- KBi2CuS4 (Cmc21), Tb on Bi's site, site 4a at 0 0.35 0.21: r2SCAN with HSE06 band edges number of unpaired electrons outside 4f shells in charge state +1 1, number of unpaired electrons outside 4f shells in charge state 0 0.00
- trigonal Ga$_{2}$As$_{2}$Te$_{5}$ (P$\bar{3}$m1, #164): rev-vdW-DF2 volume 27.2 Å³/atom
- MnPt3 (Pm-3m), on the lattice of MnFe3: DFT-LDA theoretical E$_{g}$ 0.00 eV
- rock-salt NdSe: GGA-PBEsol intrinsic resistivity at 300 K 24.7 μΩ-cm; vs measured: resistivity 60 μΩ cm (NaCl type)
- tetragonal Y$_{2}$Ga (I4/mmm, #139): AM05 volume 25.5 Å³/atom
- monoclinic NaCuVF$_{7}$ (C2/c, #15): HSE theoretical lowest direct bandgap 3.63 eV, density 3.08 g/cm^3, energy above the lowest-energy combination of other phases -1 meV per atom
- trigonal Sc$_{3}$Te$_{2}$Se (P$\bar{3}$m1, #164): HSE volume 23.4 Å³/atom
- hexagonal VCrRh$_{6}$ (P$\bar{6}$m2, #187): r²SCAN resistivity × MFP, worst axis 12.1 ×10⁻¹⁶ Ω m²